Cd2B5O9I·H2O in P1 / PBEsol / magnetization M: 0.00 μ_B/atom
Pt3CuAs8 in R-3 / r2SCAN / magnetization M: 0.00 μ_B/atom
Fr2TeAt6 in Fm-3m / r2SCAN+rVV10 / magnetization M: 0.00 μ_B/atom
Na2AuIn in F-43m / r2SCAN / magnetization M: 0.00 μ_B/atom
BiCdO2I in I4mm / rev-vdW-DF2 / magnetization M: 0.00 μ_B/atom
Th3Co2IrBe3 in P-62m / r2SCAN / magnetization M: 0.00 μ_B/atom
K4HfTiO6 in Cm / r2SCAN / magnetization M: 0.00 μ_B/atom
cesium tetrafluoroantimonate in P2_1 / r2SCAN / magnetization M: 0.00 μ_B/atom
LiPt in P-6m2 / r2SCAN / magnetization M: 0.00 μ_B/atom
ScTiTaO6 in C2/m / r2SCAN / magnetization M: 0.00 μ_B/atom
Li5Nd9Ti16O48 in Pm / r2SCAN (remark: 4f moments left out) / magnetization M: 0.00 μ_B/atom
Cs2ZnBr4 in Pnma / r2SCAN+rVV10 / magnetization M: 0.00 μ_B/atom
Li2AgLuCl6 in C2/m / r2SCAN / magnetization M: 0.00 μ_B/atom
ThIrPt2 in P4/mmm / r2SCAN / magnetization M: 0.00 μ_B/atom
CHAsO in Cmc2_1 / optB86b-vdW / magnetization M: 0.00 μ_B/atom
SiP2 in Pnnm / r2SCAN / magnetization M: 0.00 μ_B/atom